Formula	Space group	Functional	Result
SnNa2GeCl6	R3	hybrid DFT (HSE06)	volume of the conventional unit cell (hexagonal axes) 958.8 Å³; number of formula units Z 3
Lu2UO6	Immm	DFT (r2SCAN)	unit-cell volume (18 atoms) 216.5 Å³; volume per atom 12.03 Å³
intermetallic Fe7Ir8	P-3m1	DFT (r2SCAN)	unit cell volume 201.6 Å³; number of atoms in the cell 15
intermetallic ZrInSn	Cmcm	DFT (r2SCAN)	unit cell volume (Z = 4) 272.9 Å³
NbRb2PAs	Immm	DFT (PBEsol)	unit cell volume 310.8 Å³; number of formula units Z 2
K3Sb (potassium antimonide)	P63/mmc	DFT (r2SCAN)	unit cell volume 344.1 Å³; number of atoms in the cell 8
ScGaO3 (scandium gallium oxide)	R-3	MACE-MPA-0 (machine-learned potential)	conventional cell volume (hexagonal axes, 30 atoms) 333.0 Å³
NaUI4Br2	C2	r2SCAN+U	volume of the unit cell 672.2 Å³; number of atoms in the cell 16
intermetallic SrPt2Ag3	P6/mmm	SevenNet-l3i5 (machine-learned potential)	unit cell volume 126.1 Å³; number of formula units Z 1
intermetallic AgCuAl	C2/m	PET-OMat-S (machine-learned potential)	unit cell volume 180.9 Å³; number of formula units Z 4
intermetallic TaW	Cmmm	PBE+SOC	unit cell volume (4 atoms) 68.12 Å³
Cs3N2Br9	Imm2	DFT (r2SCAN)	unit cell volume (Z = 2) 1057 Å³
ordered In0.6Al0.4P0.8Sb0.2	Cm	DFT (PBEsol)	unit cell volume (20 atoms) 495.8 Å³; volume per atom 24.79 Å³
Ga3B2Bi5	I-4m2	DFT (r2SCAN)	conventional cell volume 546.8 Å³; number of atoms in the cell 20
InAlB2N4	P3m1	vdW-DF	cell volume 77.90 Å³; number of formula units Z 1
CuSc2O (copper scandium oxide)	R3m	hybrid DFT (HSE06)	volume of the unit cell (hexagonal axes, Z = 3) 177.0 Å³
rock-salt AlN	-	MS2	cell volume (8 atoms) 66.16 Å³
Ba2BiTaO6 (barium bismuth tantalum oxide)	C2/m	DFT (r2SCAN)	conventional cell volume 315.4 Å³; number of atoms in the cell 20
Pd3S8 (palladium sulfide)	R-3	DFT (r2SCAN)	cell volume V (hexagonal axes, 33 atoms) 605.2 Å³; volume per atom 18.34 Å³
intermetallic LaRhAu	P21/c	DFT (r2SCAN)	volume of the unit cell (12 atoms) 263.5 Å³
PtNbS3Se	P3m1	rVV10	unit-cell volume (6 atoms) 123.3 Å³; volume per atom 20.54 Å³
CaSnBi2O8	Cmmm	vdW-DF-cx	conventional cell volume (24 atoms) 343.5 Å³
Zr5RuSb3 (zirconium ruthenium antimonide)	P63/mcm	r2SCAN+rVV10	unit cell volume (Z = 2) 379.8 Å³
AlCr2B2 MAB phase	-	DFT (PBEsol)	unit cell volume (Z = 2) 92.42 Å³
MgHfS3 (magnesium hafnium sulfide)	R-3	DFT (r2SCAN)	cell volume V (hexagonal axes, 30 atoms) 624.6 Å³
In3Se4	P-43m	r2SCAN+rVV10	unit cell volume (7 atoms) 212.8 Å³
CaC2-type SrC2	-	DFT (r2SCAN)	unit cell volume 114.5 Å³; number of formula units Z 2
Sr15Pd5O24 (strontium palladium oxide)	C2	DFT (r2SCAN)	cell volume V 1280 Å³; number of atoms in the cell 88
InAlN2 (indium aluminum nitride)	R-3m	DFT (PBEsol)	cell volume V (hexagonal axes) 127.0 Å³; number of formula units Z 3
intermetallic TiNbAl6	Cmmm	DFT-LDA	unit cell volume (16 atoms) 245.2 Å³; volume per atom 15.33 Å³
VFeSb	F-43m	DFT-LDA	volume of the unit cell (Z = 4) 181.8 Å³
spinel Rh2MgO4	-	MACE-MPA-0 (machine-learned potential)	conventional cell volume (Z = 8) 649.6 Å³